crystal	space group	functional	remark	net moment per formula unit [μB]
Sr24Hf5VO36	P-1	r2SCAN0	the magnetic order is undecided	1.00
Ir6Ge	#12	r2SCAN	-	0.00
CsRbAu2	#225	PBE	-	0.00
Mg6Cd2S7Cl2	#71	r2SCAN+rVV10	-	0.00
Mn2Pd	#139	r2SCAN	-	0.00
Ba2NiH6	#12	r2SCAN+rVV10	-	0.00
Ce7Ni3	#186	rev-vdW-DF2	-	0.00
Sr2NiIrO6	#87	r2SCAN	-	0.00
ScMnFe2Co2	Imm2	LDA	another spin order may be lower	10.27
Ag3CdO4	P-43n	r2SCAN	-	0.00
Fe2PCl	#99	LDA	another spin order may be lower	4.21
Ba2HfRuO6	#225	r2SCAN	-	2.0
Sr2CaCr2O7	#63	PBE+U	-	0.00
TaVO4	#31	PBEsol	another spin order may be lower	1.91
ThPd2Al3	#191	r2SCAN+rVV10	-	0.00
WRhCoCu	F-43m	HSE06	another spin order may be lower	1.07